Calculated properties

At the r2SCAN + spin-orbit coupling level, TlSnVI6 (P312) shows a magnetocrystalline anisotropy constant of 1.26 MJ/m³ and a magnetocrystalline anisotropy energy of 2.8 meV per magnetic atom.

According to r2SCAN+D3(BJ), SnTe2 (R-3m) (on the lattice of TiTe2) (remark: without LO-TO splitting) has a highest-frequency Γ mode without LO–TO splitting of 157 cm⁻¹.